Formula & Symmetry & Theory & Remark & E$_f$ [eV atom⁻¹] \\
\hline
MnZrBr$_6$ & P$\bar{3}$1c, no. 163 & r²SCAN+U+rVV10 & - & -1.5 \\
Mn$_6$PtAl & Pm$\bar{3}$, no. 200 & r²SCAN+rVV10 & doubtful: it includes the strain energy of another functional's geometry & -0.1 \\
Pd$_2$Pt$_3$In$_2$ & C2/m, no. 12 & r2SCAN & - & -0.4 \\
Ba$_2$SmUO$_6$ & I4/m, no. 87 & r²SCAN+U & - & -3.6 \\
RbSF5 & Pnma & r²SCAN+rVV10 & - & -2.2 \\
Sr$_3$Sn$_2$O$_7$ & Cmcm, no. 63 & r2SCAN & - & -2.6 \\
A15 Ta$_3$Au & Pm$\bar{3}$n, no. 223 & r2SCAN & - & -0.1 \\
Mg3NF3 & Pm-3m & PBEsol & - & -2.6 \\
CrZr$_2$AsSe$_4$ & P3m1, no. 156 & r²SCAN+rVV10 & - & -1.3 \\
YAuGa$_4$ & Cmcm, no. 63 & r2SCAN & - & -0.4 \\
ordered ZrS$_{1.5}$Se$_{0.5}$ & Pm, no. 6 & TPSS & doubtful: it includes the strain energy of another functional's geometry & -1.5 \\
FeV(PO$_4$)$_2$(OH)$_2$ & P$\bar{1}$, no. 2 & r²SCAN+U & - & -2.1 \\
TlCuPaSe$_3$ & Cmcm, no. 63 & r²SCAN+rVV10 & - & -1.0 \\
BaSr$_3$Au$_4$Sn$_2$ & C2, no. 5 & LDA & doubtful: it includes the strain energy of another functional's geometry & -0.8 \\
Zr$_2$Ru$_6$B & Fm$\bar{3}$m, no. 225 & PBEsol & - & -0.3 \\
HfPtMn & I4mm, no. 107 & TM & doubtful: it includes the strain energy of another functional's geometry & -0.5 \\
NH4FePO4·H2O & Pc & r²SCAN+U+rVV10 & - & -1.4 \\
Ti8PbGe3 & Imm2 & r²SCAN+SOC & doubtful: it includes the strain energy of another functional's geometry & -0.5 \\
RbMgMnCl$_5$ & C2/c, no. 15 & r²SCAN+U+rVV10 & - & -2.0 \\
Au$_4$GeBi$_2$S & I4/mmm, no. 139 & r²SCAN+D3(BJ)-ATM & - & 0.1 \\
C18H10F2N2Te4 & P-1 & rVV10 & - & -0.1 \\
NiCuAl & Cmcm & r2SCAN & - & -0.4 \\
FePt3Cu2 & P4/mmm & PBEsol & - & -0.1 \\
Pt$_3$AuZn$_4$ & P4/mmm, no. 123 & HSE06 & doubtful: it includes the strain energy of another functional's geometry & -0.6 \\